monoclinic nickel pyrovanadate (space group C2/m, No. 12) | r2SCAN+U | unit cell volume (22 atoms) 259.6 Å³ | volume per atom 11.80 Å³
YScPt2 (space group P4/mmm) | r2SCAN | unit cell volume (Z = 1) 77.65 Å³
tetragonal BST50 (space group P4/mmm, No. 123) | PBEsol | unit cell volume 122.4 Å³ | number of atoms in the cell 10
Au2O(SeO3)2 (space group Pba2) | r2SCAN | unit cell volume 319.9 Å³ | number of atoms in the cell 22
Cs2NaAsBr6 (space group Fm-3m) | r2SCAN+rVV10 | unit-cell volume 1326 Å³ | number of formula units Z 4
triclinic Ca2Bi2(PO4)3Cl (space group P1, No. 1) | r2SCAN+rVV10 | unit cell volume (Z = 1) 283.8 Å³
tetragonal Tl4SbAsBi2 (space group I-4, No. 82) | HSE06 | volume of the unit cell 593.5 Å³ | number of formula units Z 2
monoclinic InGa2Al3As6 (space group Cm, No. 8) | PET-MAD-S 1.6 (machine-learned potential) | unit cell volume 569.6 Å³ | number of formula units Z 2
Ti2GeO6 (space group P-31m) | r2SCAN+U+rVV10 | unit-cell volume (Z = 1) 87.39 Å³
orthorhombic CoPd5Si3 (space group Amm2, No. 38) | r2SCAN | volume of the conventional unit cell (18 atoms) 246.2 Å³
monoclinic Al2P (space group C2/m, No. 12) | PBEsol | unit cell volume 198.0 Å³ | number of atoms in the cell 12 | volume per atom 16.50 Å³
orthorhombic MoGe (space group Pnma, No. 62) | r2SCAN | conventional cell volume (8 atoms) 128.9 Å³